BaCu3As3 (Pm-3n) was studied in r2SCAN, where its energy above the convex hull equals 49 meV per atom, its cohesive energy equals 3.61 eV per atom, its density of states at the Fermi energy equals 0.47 per eV per atom, its Sommerfeld parameter γ from the bare DOS at E_F equals 7.77 mJ/(mol K²) and its density equals 6.19 g cm⁻³.
Within r2SCAN, La3Ag11 (Immm) is found to have an energy above the convex hull of 37 meV per atom, a cohesive energy of 3.31 eV per atom, a density of states at the Fermi energy of 0.53 per eV per atom, a Sommerfeld parameter γ from the bare DOS at E_F of 17.4 mJ/(mol K²) and a density of 8.59 g cm⁻³.
Within r2SCAN, Ba3Ga2NbO9 (P-3m1) is found to have an energy above the convex hull of 68 meV per atom, a cohesive energy of 5.59 eV per atom, a density of states at the Fermi energy of 0.21 per eV per atom, a Sommerfeld parameter γ from the bare DOS at E_F of 7.5 mJ/(mol K²) and a density of 6.69 g cm⁻³.
Within r2SCAN, YAu2Zn3 (C2/m) is found to have an energy above the convex hull of 53 meV per atom, a cohesive energy of 3.05 eV per atom, a density of states at the Fermi energy of 0.37 per eV per atom, a Sommerfeld parameter γ from the bare DOS at E_F of 5.22 mJ/(mol K²), a density of 10.35 g cm⁻³ and an energy of formation including the spin-orbit interaction of -0.505 eV per atom.
diiron silicide (Fe2Si) (P4/mmm) was studied in r2SCAN, where its energy above the convex hull equals 83 meV per atom, its cohesive energy equals 4.82 eV per atom, its density of states at the Fermi energy equals 0.46 per eV per atom, its Sommerfeld parameter γ from the bare DOS at E_F equals 3.27 mJ/(mol K²) and its density equals 7.26 g cm⁻³. In the lab, Fe2Si (phase not stated) shows a density of 7 g/cm³.
Ca6RhAu5 (Immm) was studied in r2SCAN, where its energy above the convex hull equals 45 meV per atom, its cohesive energy equals 3.66 eV per atom, its density of states at the Fermi energy equals 0.58 per eV per atom, its Sommerfeld parameter γ from the bare DOS at E_F equals 16.3 mJ/(mol K²), its density equals 8.06 g cm⁻³ and its energy of formation including the spin-orbit interaction equals -0.735 eV per atom.
NiPt3Al2 (Cmmm) was studied in r2SCAN, where its energy above the convex hull equals 2 meV per atom, its cohesive energy equals 5.66 eV per atom, its density of states at the Fermi energy equals 0.38 per eV per atom, its Sommerfeld parameter γ from the bare DOS at E_F equals 5.34 mJ/(mol K²), its density equals 14.06 g cm⁻³ and its energy of formation including the spin-orbit interaction equals -0.820 eV per atom.
CuMgZn2S4 (I-42m) was studied in r2SCAN, where its energy above the convex hull equals 91 meV per atom, its cohesive energy equals 3.44 eV per atom, its density of states at the Fermi energy equals 0.64 per eV per atom, its Sommerfeld parameter γ from the bare DOS at E_F equals 12.00 mJ/(mol K²) and its density equals 3.63 g cm⁻³.
Within r2SCAN, Zr6PtSb2 (P-62m) is found to have an energy above the convex hull of 0.0 meV per atom, a cohesive energy of 5.81 eV per atom, a density of states at the Fermi energy of 0.65 per eV per atom, a Sommerfeld parameter γ from the bare DOS at E_F of 13.77 mJ/(mol K²), a density of 8.26 g cm⁻³ and an energy of formation including the spin-orbit interaction of -0.822 eV per atom.
YNiZn4 (Pmma) was studied in r2SCAN, where its energy above the convex hull equals 47 meV per atom, its cohesive energy equals 2.78 eV per atom, its density of states at the Fermi energy equals 0.46 per eV per atom, its Sommerfeld parameter γ from the bare DOS at E_F equals 6.54 mJ/(mol K²) and its density equals 7.00 g cm⁻³.
La2AuAl3 (P63/mmc) was studied in r2SCAN, where its energy above the convex hull equals 38 meV per atom, its cohesive energy equals 4.32 eV per atom, its density of states at the Fermi energy equals 0.42 per eV per atom, its Sommerfeld parameter γ from the bare DOS at E_F equals 6.00 mJ/(mol K²), its density equals 7.02 g cm⁻³ and its energy of formation including the spin-orbit interaction equals -0.654 eV per atom.
Sr3Pd20Si6 (Fm-3m) was studied in r2SCAN, where its energy above the convex hull equals 0.0 meV per atom, its cohesive energy equals 4.68 eV per atom, its density of states at the Fermi energy equals 0.35 per eV per atom, its Sommerfeld parameter γ from the bare DOS at E_F equals 24.1 mJ/(mol K²) and its density equals 9.03 g cm⁻³.
Within r2SCAN+rVV10, Y10Bi3Sb3 (P-62m) is found to have an energy above the convex hull of 3 meV per atom, a cohesive energy of 4.72 eV per atom, a density of states at the Fermi energy of 0.59 per eV per atom, a Sommerfeld parameter γ from the bare DOS at E_F of 22.2 mJ/(mol K²), a density of 6.97 g cm⁻³ and an energy of formation including the spin-orbit interaction of -0.985 eV per atom.
Within r2SCAN, Gd5Sn4 (Pnma) is found to have an energy above the convex hull of 0.0 meV per atom, a cohesive energy of 4.53 eV per atom, a density of states at the Fermi energy of 0.35 per eV per atom, a Sommerfeld parameter γ from the bare DOS at E_F of 7.47 mJ/(mol K²), a density of 8.08 g cm⁻³ and an energy of formation including the spin-orbit interaction of -0.855 eV per atom.
Sr2GaN (Pnma) was studied in r2SCAN+rVV10, where its energy above the convex hull equals 37 meV per atom, its cohesive energy equals 3.61 eV per atom, its density of states at the Fermi energy equals 0.36 per eV per atom, its Sommerfeld parameter γ from the bare DOS at E_F equals 3.40 mJ/(mol K²) and its density equals 4.45 g cm⁻³.
Within r2SCAN, YRuPd2B (P4/mmm) is found to have an energy above the convex hull of 95 meV per atom, a cohesive energy of 5.60 eV per atom, a density of states at the Fermi energy of 0.13 per eV per atom, a Sommerfeld parameter γ from the bare DOS at E_F of 1.60 mJ/(mol K²) and a density of 9.09 g cm⁻³.
LaMnZr2N4 (Cmcm) was studied in r2SCAN, where its energy above the convex hull equals 24 meV per atom, its cohesive energy equals 6.27 eV per atom, its density of states at the Fermi energy equals 0.25 per eV per atom, its Sommerfeld parameter γ from the bare DOS at E_F equals 4.64 mJ/(mol K²) and its density equals 6.84 g cm⁻³.
Within r2SCAN, chromium sesquiselenide (Cr2Se3) (C2/m) is found to have an energy above the convex hull of 54 meV per atom, a cohesive energy of 3.69 eV per atom, a density of states at the Fermi energy of 0.37 per eV per atom, a Sommerfeld parameter γ from the bare DOS at E_F of 4.40 mJ/(mol K²) and a density of 5.66 g cm⁻³. Experimentally, Cr2Se3 (C2/m) has a density of 5.8 g/cm³ (M (monoclinic, I2/m)). Experimentally, Cr2Se3 (phase not stated) has a cohesive energy of 3.47 eV per atom (heats of formation).
Within r2SCAN, TaVCo (Amm2) is found to have an energy above the convex hull of 29 meV per atom, a cohesive energy of 5.95 eV per atom, a density of states at the Fermi energy of 0.87 per eV per atom, a Sommerfeld parameter γ from the bare DOS at E_F of 6.15 mJ/(mol K²), a density of 11.68 g cm⁻³ and an energy of formation including the spin-orbit interaction of -0.166 eV per atom.
Within r2SCAN, TiMnAu6 (C2/m) is found to have an energy above the convex hull of 42 meV per atom, a cohesive energy of 3.82 eV per atom, a density of states at the Fermi energy of 0.43 per eV per atom, a Sommerfeld parameter γ from the bare DOS at E_F of 8.08 mJ/(mol K²), a density of 15.72 g cm⁻³ and an energy of formation including the spin-orbit interaction of -0.288 eV per atom.
Within r2SCAN, ZrCrP (Pnma) is found to have an energy above the convex hull of 21 meV per atom, a cohesive energy of 5.20 eV per atom, a density of states at the Fermi energy of 0.26 per eV per atom, a Sommerfeld parameter γ from the bare DOS at E_F of 1.86 mJ/(mol K²) and a density of 6.27 g cm⁻³.
RbPdPuTe3 (P21/m) was studied in r2SCAN+rVV10, where its energy above the convex hull equals 103 meV per atom, its cohesive energy equals 3.74 eV per atom, its density of states at the Fermi energy equals 0.40 per eV per atom, its Sommerfeld parameter γ from the bare DOS at E_F equals 5.58 mJ/(mol K²), its density equals 6.59 g cm⁻³ and its energy of formation including the spin-orbit interaction equals -0.991 eV per atom.
Within r2SCAN, Nb6AlSn (Amm2) is found to have an energy above the convex hull of 41 meV per atom, a cohesive energy of 5.88 eV per atom, a density of states at the Fermi energy of 0.52 per eV per atom, a Sommerfeld parameter γ from the bare DOS at E_F of 9.84 mJ/(mol K²), a density of 8.05 g cm⁻³ and an energy of formation including the spin-orbit interaction of -0.204 eV per atom.
MgNiGe2 (P4/nmm) was studied in r2SCAN, where its energy above the convex hull equals 104 meV per atom, its cohesive energy equals 3.70 eV per atom, its density of states at the Fermi energy equals 0.30 per eV per atom, its Sommerfeld parameter γ from the bare DOS at E_F equals 2.88 mJ/(mol K²) and its density equals 6.01 g cm⁻³.